{"formula": "gold", "xc": "r2SCAN", "cell volume [Å³]": 70.28, "number of atoms in the cell": 4}
{"formula": "Ba2Na2Te2Se", "sg": "C2/m", "xc": "HSE06", "volume of the conventional unit cell [Å³]": 530.0, "number of formula units Z": 2}
{"formula": "La4NiIn3", "sg": "Pmm2", "xc": "SG4", "unit-cell volume [Å³]": 231.7, "number of atoms in the cell": 8}
{"formula": "K2Cu2PuTe4", "sg": "C2/m", "xc": "r²SCAN+rVV10", "unit-cell volume [Å³]": 532.6, "number of formula units Z": 2}
{"formula": "CsLaCdTe3", "sg": "Cmcm", "xc": "SevenNet-l3i5 (machine-learned potential)", "unit cell volume [Å³]": 1004, "number of atoms in the cell": 24}
{"formula": "Nb3B2", "sg": "P4/mbm", "xc": "r2SCAN", "unit-cell volume [Å³]": 126.9, "number of formula units Z": 2}
{"formula": "HAlSe2", "sg": "Cm", "xc": "PBEsol", "cell volume (Z = 2) [Å³]": 154.8, "volume per atom [Å³]": 19.36}
{"formula": "cadmium dihydroxide", "sg": "P31m", "xc": "r²SCAN+D4", "unit cell volume [Å³]": 149.7, "number of formula units Z": 3}
{"formula": "Pt2Ni", "sg": "P-3m1", "xc": "PET-OMat-S (machine-learned potential)", "volume of the conventional unit cell (Z = 1) [Å³]": 42.69, "volume per atom [Å³]": 14.23}
{"formula": "Mo3Si4", "sg": "I4/mmm", "xc": "r2SCAN", "conventional cell volume (Z = 2) [Å³]": 191.9}
{"formula": "corundum-type In2O3", "sg": "R-3c", "xc": "r2SCAN", "cell volume (hexagonal axes, 30 atoms) [Å³]": 384.8, "volume per atom [Å³]": 12.83}
{"formula": "TaMoCN", "sg": "P3m1", "xc": "MACE-MPA-0 (machine-learned potential)", "unit cell volume (Z = 1) [Å³]": 43.26, "volume per atom [Å³]": 10.81}
{"formula": "La2YCl3", "sg": "C2/m", "xc": "r²SCAN+D3(BJ)", "unit cell volume [Å³]": 721.8, "number of formula units Z": 4}
{"formula": "cubic antiperovskite Sr3SiO", "sg": "Pm-3m", "xc": "r²SCAN+rVV10", "conventional cell volume (Z = 1) [Å³]": 126.1}
{"formula": "CaPdAgSn2", "sg": "I-4m2", "xc": "r2SCAN", "conventional cell volume (Z = 2) [Å³]": 236.6, "volume per atom [Å³]": 23.66}
{"formula": "AuGaH4", "sg": "Cmmm", "xc": "PBE+D3(BJ)", "cell volume V [Å³]": 130.3, "number of formula units Z": 2}
{"formula": "γ-tritin tetranitride", "xc": "WC", "unit cell volume (56 atoms) [Å³]": 766.7}
{"formula": "K5AuI3Br", "sg": "Cm", "xc": "PET-OMAD-S (machine-learned potential)", "volume of the unit cell (Z = 2) [Å³]": 800.4, "volume per atom [Å³]": 40.02}
{"formula": "W3Al", "sg": "Pm-3n", "xc": "PBEsol", "unit cell volume (Z = 2) [Å³]": 121.6}
{"formula": "garnet-type Co3Al2Si3O12", "xc": "r2SCAN", "volume of the conventional unit cell (Z = 8) [Å³]": 1496, "volume per atom [Å³]": 9.350}
{"formula": "zinc-blende Si0.5Ge0.5", "sg": "F-43m", "xc": "GFN1-xTB (tight binding)", "unit cell volume (8 atoms) [Å³]": 185.1, "volume per atom [Å³]": 23.14}
{"formula": "BaLuO2Cl", "sg": "P4mm", "xc": "BLYP", "volume of the conventional unit cell [Å³]": 119.0, "number of formula units Z": 1}
{"formula": "NbAl5", "sg": "R-3c", "xc": "PBEsol", "volume of the unit cell (hexagonal axes) [Å³]": 578.2, "number of formula units Z": 6, "volume per atom [Å³]": 16.06}
{"formula": "In6PAs5", "sg": "P3m1", "xc": "PBEsol", "conventional cell volume (12 atoms) [Å³]": 332.7}